1. zirconium sulfide (Zr₂S) (P6₃/mmc, No. 194), neutral zirconium vacancy, supercell size: 24 atoms: HSE12 electronic density of states near the Fermi level (within about 0.4 eV) 0.303 states/eV per atom
2. B11 TiAu (P4/nmm), Hf substituting for Au, 1 in 16: r²SCAN electronic density of states near the Fermi level (within about 0.4 eV) 0.674 states/eV per atom
3. SrCa₈Mg₄ intermetallic (I4/mmm, No. 139): r2SCAN+SOC electronic density of states near the Fermi level (within about 0.4 eV) 0.934 states/eV per atom
4. potassium hafnium tantalum oxide (K₂HfTaO₆) (Fm3̄m, No. 225), calcium atom occupying a potassium lattice site, on 1 of 8 sublattice sites: HSE electronic density of states near the Fermi level (within about 0.4 eV) 0.338 states/eV per atom
5. MgScGa intermetallic (P6₃/mmc, No. 194), neutral gallium-on-scandium antisite defect, supercell size: 36 atoms: BEEF-vdW electronic density of states near the Fermi level (within about 0.4 eV) 0.414 states/eV per atom
6. Ga₆BP₆Sb (R3m, No. 160): GGA-PBEsol electronic density of states near the Fermi level (within about 0.4 eV) 0.104 states/eV per atom
7. Co20Al3B6 (Fm-3m), Br substituting for B, 1 in 6: HSE electronic density of states near the Fermi level (within about 0.4 eV) 0.261 states/eV per atom, spin polarization P close to the Fermi level -24.25 %, highest spin magnetic moment among all atomic sites 1.825 μ_B
8. B2NP (P3m1): optB88-vdW electronic density of states near the Fermi level (within about 0.4 eV) 0.181 states/eV per atom
9. TaRuCu₃Pt intermetallic (R3m, No. 160): PBEsol+SOC electronic density of states near the Fermi level (within about 0.4 eV) 0.819 states/eV per atom
10. In₂AlN₂As (Imm2, No. 44), neutral aluminum vacancy, supercell size: 30 atoms: HSE electronic density of states near the Fermi level (within about 0.4 eV) 0.094 states/eV per atom
11. SiTe2 (Fd-3m): mBEEF (remark: doubtful) electronic density of states near the Fermi level (within about 0.4 eV) 0.458 states/eV per atom
12. NbCrNi₁₄ intermetallic (P4/mmm, No. 123): mBEEF electronic density of states near the Fermi level (within about 0.4 eV) 0.819 states/eV per atom, spin polarization P close to the Fermi level -29.02 %, highest spin magnetic moment among all atomic sites 2.618 μ_B